defect chalcopyrite ZnGa2Te4 (I-4) was studied in r²SCAN, where its cell volume V equals 431.8 Å³ and its number of formula units Z equals 2.
Within GGA-PBEsol, Sn2Pb3Si3 (Cm) is found to have a cell volume V (Z = 2) of 487.2 Å³.
Within vdW-DF-cx, ordered GeSe0.5Te0.5 (R-3m) is found to have a cell volume V (hexagonal axes, 12 atoms) of 296.3 Å³.
antifluorite Be2C was studied in GGA-PBEsol, where its cell volume V (12 atoms) equals 80.06 Å³.
BaCa3Pd (Pm-3m) was studied in GGA-PBEsol, where its cell volume V equals 186.3 Å³ and its number of atoms in the cell equals 5.
RbPbAsO4 (P2_1/m) was studied in r²SCAN, where its cell volume V equals 272.9 Å³ and its number of atoms in the cell equals 14.
Within GGA-PBEsol, Sn2CSi5 (Cmm2) is found to have a cell volume V (Z = 2) of 323.0 Å³ and a volume per atom of 20.19 Å³.
Within GGA-PBEsol, Cs4MgAsP (R3m) is found to have a cell volume V (hexagonal axes, Z = 3) of 953.6 Å³.
Within PET-OMAD-S (machine-learned potential), NbMo4CuAl2 (Pm) is found to have a cell volume V (8 atoms) of 119.8 Å³.
Sr2Mn4GaSi3 (Amm2) was studied in GGA-PBEsol, where its cell volume V (20 atoms) equals 349.1 Å³.
Within revPBE+D3, L12 Mn3Ir (Pm-3m) is found to have a cell volume V (Z = 1) of 48.40 Å³.
PdFe8Pt3 (P2/m) was studied in HISS (remark: doubtful: the cell isn't fully relaxed), where its cell volume V (Z = 1) equals 171.1 Å³.
Within GFN1-xTB (tight binding), ZrSSe (P3m1) (remark: doubtful: it relaxed to a cell whose proportions differ from the given one's by over 8%) is found to have a cell volume V of 268.7 Å³ and a number of atoms in the cell of 12.
Ca2Pb3Bi2O2 (P-4m2) was studied in GGA-PBEsol, where its cell volume V equals 230.5 Å³ and its number of atoms in the cell equals 9.
Within GGA-PBEsol, Na2H (P-3m1) is found to have a cell volume V of 63.54 Å³, a number of formula units Z of 1 and a volume per atom of 21.18 Å³.
Within r²SCAN, Ag2MgNpS4 (P2/m) is found to have a cell volume V (Z = 1) of 162.6 Å³.
InAl4PSb4 (R3m) was studied in GGA-PBEsol, where its cell volume V (hexagonal axes) equals 852.6 Å³ and its number of formula units Z equals 3.
Within HSE06+D3, InGeSe (P-3m1) is found to have a cell volume V of 157.2 Å³ and a number of formula units Z of 2.
Within GGA-PBEsol, Y2HfO3 (I4/mmm) is found to have a cell volume V (12 atoms) of 154.3 Å³.
Within rev-vdW-DF2, TaWO4 (I-4m2) is found to have a cell volume V (Z = 2) of 136.2 Å³ and a volume per atom of 11.35 Å³.
HfMo2Sn (P2_1/m) was studied in PET-OMat-S (machine-learned potential), where its cell volume V equals 151.0 Å³ and its number of formula units Z equals 2.
BiSn4V15O48 (P1) was studied in r²SCAN, where its cell volume V (68 atoms) equals 1012 Å³.
Within r²SCAN+rVV10, Mn2Sc2Se5 (Cm) is found to have a cell volume V of 2371 Å³, a number of formula units Z of 12 and a volume per atom of 21.95 Å³.
CrAlF6 (Fm-3m) was studied in SevenNet-0 (machine-learned potential), where its cell volume V equals 430.1 Å³, its number of formula units Z equals 4 and its volume per atom equals 13.44 Å³.